Simulation summary

formula	symmetry	method	unit cell volume (36 atoms) [Å³]
Y₆AgGa₂	No. 71	r2SCAN	976.0